Computed values

KCN (Pmmn); r2SCAN meta-GGA; total magnetic moment per atom 0.00 μB per atom
CaAlC3 (P6/mmm); r²SCAN+rVV10; total magnetic moment per atom 0.00 μB per atom
Mn2TlAsTe (Cmcm); r2SCAN meta-GGA; total magnetic moment per atom 0.00 μB per atom
Cu4PS (R-3m); r2SCAN meta-GGA; total magnetic moment per atom 0.00 μB per atom
Fe8Sn (R-3); r2SCAN meta-GGA; total magnetic moment per atom 2.32 μB per atom
Ag3CuF6 (I4/m); r²SCAN+rVV10; total magnetic moment per atom 0.00 μB per atom
LaPd2Pt (P4/mmm); r²SCAN+rVV10; total magnetic moment per atom 0.00 μB per atom
Zr5Ge2Te4 (R-3m); DFT (PBE); total magnetic moment per atom 0.00 μB per atom
GdAs (Fm-3m); DFT (PBE); total magnetic moment per atom 3.50 μB per atom
BaLaCu4O8 (Cmmm); r2SCAN meta-GGA (remark: the magnetic order is undecided); total magnetic moment per atom 0.07 μB per atom
Nb5Pd4As4 (I4/m); r2SCAN meta-GGA; total magnetic moment per atom 0.00 μB per atom
CaYNi4 (F-43m); DFT (PBE); total magnetic moment per atom 0.00 μB per atom
HfO2 (Pca21); PBE0; total magnetic moment per atom 0.00 μB per atom
α-LiGaO2 (R-3m); r2SCAN meta-GGA; total magnetic moment per atom 0.00 μB per atom
TiMn6Sn5Ge (P6mm); r2SCAN meta-GGA; total magnetic moment per atom 0.00 μB per atom
Chevrel phase InMo6S8; r2SCAN meta-GGA; total magnetic moment per atom 0.00 μB per atom